* trigonal TcFe2O5 (space group P-3c1): r2SCAN+U calculated density 5.74 g/cm^3, energy above the convex hull of competing phases 79 meV/atom
* hexagonal V6Ca10O25 (space group P-6): DFT-r2SCAN calculated density 3.13 g/cm^3
* orthorhombic Sc3CO2 (space group Fddd): DFT-r2SCAN calculated density 4.28 g/cm^3, energy above the convex hull of competing phases -15 meV/atom, E_coh 6.79 eV per atom, DOS at E_F 0.23 per eV per atom
* tetragonal GaAl2CuMn2 (space group I4/mmm): DFT-PBEsol calculated density 6.417 g/cm^3, mean nearest-neighbor separation 2.576 Å, length of lattice vector a 3.848 Å, lattice constant c 20.77 Å, average distance from the Mn site to its 14 nearest neighbors 2.746 Å
* triclinic SbPS4 (space group P-1): r2SCAN+rVV10 calculated density 3.03 g/cm^3, energy above the convex hull of competing phases -63 meV/atom, E_coh 3.43 eV per atom
* amorphous Ga–Te–Se (17 at.% Ga, 77 at.% Te and 6 at.% Se): r2SCAN+rVV10 (remark: a learned potential made the glass) mass density (ρ) 5.49 g/cm^3
* tetragonal Rh3WTi2 (space group P4/mmm): DFT-r2SCAN calculated density 11.13 g/cm^3, mean nearest-neighbor separation 2.695 Å, length of lattice vector a 2.840 Å, lattice constant c 10.89 Å, average distance from the W site to its 12 nearest neighbors 2.779 Å
* orthorhombic Ga3MnO6 (space group Ibca): r2SCAN+U calculated density 5.91 g/cm^3, energy above the convex hull of competing phases 26 meV/atom
* HfZrMn4 (space group F-43m), +0.5% uniaxial strain along [110]: DFT-PBEsol calculated density 9.862 g/cm^3, mean nearest-neighbor separation 2.576 Å, minimum first-shell distance around Zr 2.856 Å, longest Zr–X distance (X = first-shell neighbor) 2.996 Å, average strain perpendicular to the loading direction -0.186 %
* orthorhombic Ni5Mn (space group Cmmm): DFT-r2SCAN calculated density 8.78 g/cm^3, energy above the convex hull of competing phases 7 meV/atom, E_coh 4.53 eV per atom, DOS at E_F 0.63 per eV per atom
* KNa2ErI6 (space group C2): r2SCAN+rVV10 calculated density 4.28 g/cm^3, energy above the convex hull of competing phases 25 meV/atom
* rhombohedral Pd2Te3 (space group R-3m): DFT-r2SCAN calculated density 8.18 g/cm^3, energy above the convex hull of competing phases 23 meV/atom, E_coh 3.33 eV per atom, DOS at E_F 0.37 per eV per atom
* Cr8O21 (space group P-1): DFT-r2SCAN calculated density 3.09 g/cm^3, energy above the convex hull of competing phases 25 meV/atom, E_coh 4.82 eV per atom
* orthorhombic GaLaCa3Sb4 (space group Cmcm): DFT-r2SCAN calculated density 4.83 g/cm^3, energy above the convex hull of competing phases 33 meV/atom, E_coh 3.66 eV per atom, DOS at E_F 0.09 per eV per atom
* Y2(AsO4)(PO4) (space group I-4m2): DFT-r2SCAN calculated density 4.54 g/cm^3, energy above the convex hull of competing phases 6 meV/atom, E_coh 6.06 eV per atom
* monoclinic U3N5 (space group C2/c): DFT-r2SCAN calculated density 11.41 g/cm^3, energy above the convex hull of competing phases 14 meV/atom, E_coh 6.69 eV per atom
* amorphous zirconium aluminum hafnium oxide (Al/(Zr+Al+Hf) = 0.34, Hf/(Zr+Al+Hf) = 0.3): r2SCAN+rVV10 (remark: a learned potential made the glass) mass density (ρ) 6.229 g/cm^3, Young's modulus of elasticity 143.533 GPa, average coordination number of the cations 5.840, average bond length d_avg 2.039 Å, formation energy -3.534 eV per atom
* amorphous In16As7Se77: r2SCAN+rVV10 (remark: a learned potential made the glass) mass density (ρ) 4.88 g/cm^3
* Be4CdSnS6 (space group P2/m): DFT-PBEsol calculated density 4.249 g/cm^3, mean nearest-neighbor separation 2.361 Å, length of lattice vector a 5.950 Å, lattice constant b 3.406 Å, lattice constant c 8.862 Å, conventional-cell β 90.84 degrees
* Cd2SiCAs4 (space group I-4): r2SCAN+rVV10 calculated density 5.61 g/cm^3, energy above the convex hull of competing phases 366 meV/atom, E_coh 3.24 eV per atom
* trigonal Nb2CoBa3O9 (space group P-3m1): DFT-r2SCAN calculated density 6.48 g/cm^3, energy above the convex hull of competing phases -20 meV/atom, E_coh 6.24 eV per atom
* rhombohedral PtLa2Sr (space group R3m): DFT-r2SCAN calculated density 5.73 g/cm^3
* Ni3Au6O14 (space group R-3), no spin: r2SCAN+U calculated density 7.14 g/cm^3
* amorphous In–Te (11 at.% In and 89 at.% Te): r2SCAN+rVV10 (remark: a learned potential made the glass) mass density (ρ) 5.726 g/cm^3, Young's modulus of elasticity 19.561 GPa, mean coordination number ⟨r⟩ 2.618, average bond length d_avg 2.866 Å, formation energy 0.008 eV per atom